We ran r²SCAN+rVV10 shifted to the HSE06 gap on LaAgGeTe3 (#11) and found that its refractive index extrapolated to infinite wavelength is 3.62, its ε_inf is 13.1, its index of refraction n for 589 nm light is 4.82, its long-wavelength refractive-index anisotropy is 0.222, its 589 nm birefringence is 0.569 and its direct optical absorption onset E_onset at 1 μm⁻¹ is 1.70 eV. When a complex of tin incorporated on the indium sublattice and an indium vacancy defect (Sn(In)–v(In)) in bixbyite In2O3 is calculated with DFT-r2SCAN (remark: the host may rearrange around Sn_In–v_In(+2); the host may rearrange around Sn_In–v_In(+1)), the E(2+/+) - E_VBM is -0.06 eV. We ran DFT-r2SCAN on Pt2HfO6 (#162) and found that its density is 10.78 g/cm³, its E_hull (compound itself excluded from the hull) is 69 meV/atom and its cohesive energy is 5.48 eV per atom. When glassy Zr0.31Ti0.28Al0.26Hf0.15O1.87 is calculated with r²SCAN+rVV10 (remark: a learned potential made the glass; this method failed its lab check; its conductivities tend to be low), the k_AF (T = 300 K) is 1.03 W/m·K and the thermal diffusivity coefficient at 300 K is 0.404 mm²/s.